Computed values

At the r2SCAN+D4 level, GaAl₂Te₃ (C2/m) shows a conventional cell volume of 755.8 Å³ and a number of formula units Z of 4.
According to PBEsol, Ba₅Sr₃Ca₂Zn₂ (Imm2) has a unit-cell volume of 1066 Å³ and a number of formula units Z of 2.
At the r²SCAN level, Zr5CSb3 (P63/mcm) shows a cell volume (Z = 2) of 359.5 Å³ and a volume per atom of 19.97 Å³.
At the r2SCAN+U+rVV10 level, Rb₂MnICl₃ (I4mm) shows a unit cell volume (14 atoms) of 441.7 Å³.
According to HSE06, SrMgPdSnGe (C2221) has a cell volume V of 461.0 Å³ and a number of atoms in the cell of 20.
According to Stillinger-Weber (force field), Cd₄Zn₂S₃Se₃ (P3m1) has a volume of the unit cell (12 atoms) of 294.0 Å³.
At the r2SCAN+rVV10 level, NaMnSb (P4/nmm) shows a unit cell volume (6 atoms) of 145.4 Å³.
At the r²SCAN level, K₂ZnTe₂ (Ibam) shows a unit cell volume of 714.0 Å³ and a number of formula units Z of 4.
According to HISS, thortveitite-type In2Ge2O7 (C2/m) has a unit cell volume (22 atoms) of 280.2 Å³.
According to PBE, GeSi₃ (R3m) has a cell volume V (hexagonal axes) of 253.8 Å³, a number of formula units Z of 3 and a volume per atom of 21.15 Å³.
At the PET-MAD-S 1.6 (machine-learned potential) level, InGa₄AlSb₆ (Cm) shows a cell volume V (24 atoms) of 719.2 Å³.
At the mBEEF level, VIrMn (P6₃/mmc) shows a unit cell volume of 73.45 Å³ and a number of atoms in the cell of 6.